First-principles data

compound	space group	functional	result
CsSi(P₂O₇)F	P2₁	r²SCAN	electron density of states mass 0.53 m_e; effective density of conduction states at 300 K 9.6e+18 per cm³; distance to the next conduction band 1.23 eV; hole mass 7.5 m_e; hole density of states mass 9.0 m_e; effective density of valence states at 300 K 6.7e+20 per cm³
Tl₂TiCl₅F	I4mm	r²SCAN+rVV10	electron density of states mass 2.4 m_e; effective density of conduction states at 300 K 9.1e+19 per cm³; distance to the next conduction band 0.33 eV; hole mass 0.71 m_e; hole density of states mass 0.70 m_e; effective density of valence states at 300 K 1.5e+19 per cm³
K₂Sn₂S₅	C2/c	r²SCAN+rVV10	electron density of states mass 1.0 m_e; effective density of conduction states at 300 K 2.5e+19 per cm³; distance to the next conduction band 0.00 eV; hole mass 1.4 m_e; hole density of states mass 2.2 m_e; effective density of valence states at 300 K 8.1e+19 per cm³
NaAlTe₂	I4/mcm	r²SCAN+rVV10	electron density of states mass 0.31 m_e; effective density of conduction states at 300 K 4.4e+18 per cm³; distance to the next conduction band 1.60 eV; hole mass 0.58 m_e; hole density of states mass 1.9 m_e; effective density of valence states at 300 K 6.8e+19 per cm³
Bi₂MgSe₄	R-3m	r²SCAN+rVV10	electron density of states mass 0.25 m_e; effective density of conduction states at 300 K 3.1e+18 per cm³; distance to the next conduction band 0.55 eV; hole mass 0.54 m_e; hole density of states mass 0.52 m_e; effective density of valence states at 300 K 9.3e+18 per cm³
La₃GdO₄Br₄	P4mm	r²SCAN	electron density of states mass 28 m_e; effective density of conduction states at 300 K 3.8e+21 per cm³; distance to the next conduction band of its spin 0.02 eV; hole mass 3.1 m_e; hole density of states mass 6.0 m_e; effective density of valence states at 300 K 3.7e+20 per cm³
SrP3	C2/m	r²SCAN	electron density of states mass 0.58 m_e; effective density of conduction states at 300 K 1.1e+19 per cm³; distance to the next conduction band 0.45 eV; hole mass 0.62 m_e; hole density of states mass 1.9 m_e; effective density of valence states at 300 K 6.6e+19 per cm³
Zr₂N₂Te	Immm	r²SCAN	electron density of states mass 1.5 m_e; effective density of conduction states at 300 K 4.5e+19 per cm³; distance to the next conduction band 1.51 eV; hole mass 0.74 m_e; hole density of states mass 1.9 m_e; effective density of valence states at 300 K 6.6e+19 per cm³
GaHfMoO₆	P4₂nm	r²SCAN+U	electron density of states mass 11 m_e; effective density of conduction states at 300 K 9e+20 per cm³; distance to the next conduction band of its spin 0.07 eV; hole mass 6.0 m_e; hole density of states mass 9.9 m_e; effective density of valence states at 300 K 7.9e+20 per cm³
MnN₂F₄	C2/m	r²SCAN+U+rVV10	electron density of states mass 14 m_e; effective density of conduction states at 300 K 1.4e+21 per cm³; distance to the next conduction band of its spin 1.97 eV; distance to the conduction bottom of the other spin 1.36 eV; hole mass 6.7 m_e; hole density of states mass 5.9 m_e
C₂₆H₃₈N₄O₈P₂	P-1	r²SCAN+rVV10	electron density of states mass 6.0 m_e; effective density of conduction states at 300 K 3.7e+20 per cm³; distance to the next conduction band 0.02 eV; hole mass 15 m_e; hole density of states mass 9.3 m_e; effective density of valence states at 300 K 7.2e+20 per cm³
Ba₈Ga₁₀O₅(BO₃)₁₂	P-1	r²SCAN	electron density of states mass 0.53 m_e; effective density of conduction states at 300 K 9.8e+18 per cm³; distance to the next conduction band 1.29 eV; hole mass 24 m_e; hole density of states mass 14 m_e; effective density of valence states at 300 K 1.3e+21 per cm³
NaPt(SO4)2	C2/m	r²SCAN	electron density of states mass 7.4 m_e; effective density of conduction states at 300 K 5.1e+20 per cm³; distance to the next conduction band of its spin 0.17 eV; hole mass 9.0 m_e; hole density of states mass 9.4 m_e; effective density of valence states at 300 K 7.2e+20 per cm³
Li₃BaFeN₃	R-3	r²SCAN	electron density of states mass 9.6 m_e; effective density of conduction states at 300 K 7.5e+20 per cm³; distance to the next conduction band of its spin 0.00 eV; hole mass 5.4 m_e; hole density of states mass 6.8 m_e; effective density of valence states at 300 K 4.4e+20 per cm³
In₂SeS₂	P-3m1	r²SCAN+rVV10	electron density of states mass 0.61 m_e; effective density of conduction states at 300 K 1.2e+19 per cm³; distance to the next conduction band 2.87 eV; hole mass 0.84 m_e; hole density of states mass 4.6 m_e; effective density of valence states at 300 K 2.5e+20 per cm³
BaCa₂MnCl₈	P2/m	r²SCAN+U+rVV10	electron density of states mass 2.2 m_e; effective density of conduction states at 300 K 8e+19 per cm³; distance to the next conduction band of its spin 0.08 eV; distance to the conduction bottom of the other spin 0.03 eV; hole mass 3.6 m_e; hole density of states mass 2.9 m_e
RbU₂O₅F	P4/mmm	r²SCAN+U	electron density of states mass 3.4 m_e; effective density of conduction states at 300 K 1.6e+20 per cm³; distance to the next conduction band of its spin 0.00 eV; distance to the next valence band of its spin 0.00 eV
WMoSeS3	P3m1	r²SCAN+rVV10	electron density of states mass 1.3 m_e; effective density of conduction states at 300 K 3.7e+19 per cm³; distance to the next conduction band 0.34 eV; hole mass 0.91 m_e; hole density of states mass 0.83 m_e; effective density of valence states at 300 K 1.9e+19 per cm³
Y₃O₄Br	Cmcm	r²SCAN	electron density of states mass 0.50 m_e; effective density of conduction states at 300 K 8.9e+18 per cm³; distance to the next conduction band 0.43 eV; hole mass 2.4 m_e; hole density of states mass 2.3 m_e; effective density of valence states at 300 K 9e+19 per cm³
LuZn₃P₃	P6₃/mmc	r²SCAN	electron density of states mass 3.3 m_e; effective density of conduction states at 300 K 1.5e+20 per cm³; distance to the next conduction band 0.00 eV; hole mass 0.43 m_e; hole density of states mass 0.72 m_e; effective density of valence states at 300 K 1.5e+19 per cm³
Sr₆TeSe₂S₃	C2/m	r²SCAN+rVV10	electron density of states mass 0.94 m_e; effective density of conduction states at 300 K 2.3e+19 per cm³; distance to the next conduction band 0.62 eV; hole mass 0.68 m_e; hole density of states mass 0.93 m_e; effective density of valence states at 300 K 2.3e+19 per cm³
Ba₆RhAs₂Cl₃	C2/m	r²SCAN+rVV10	electron density of states mass 5.7 m_e; effective density of conduction states at 300 K 3.4e+20 per cm³; distance to the next conduction band 0.08 eV; hole mass 7.8 m_e; hole density of states mass 16 m_e; effective density of valence states at 300 K 1.6e+21 per cm³
BiFeCr₂O₈	C2/m	r²SCAN+U	electron density of states mass 2.3 m_e; effective density of conduction states at 300 K 8.8e+19 per cm³; distance to the next conduction band of its spin 0.42 eV; distance to the conduction bottom of the other spin 0.72 eV; hole mass 1.5 m_e; hole density of states mass 1.6 m_e
C18H30N4O8S2	P-1	r²SCAN+rVV10	electron density of states mass 4.1 m_e; effective density of conduction states at 300 K 2.1e+20 per cm³; distance to the next conduction band 0.31 eV; hole mass 6.2 m_e; hole density of states mass 7.7 m_e; effective density of valence states at 300 K 5.4e+20 per cm³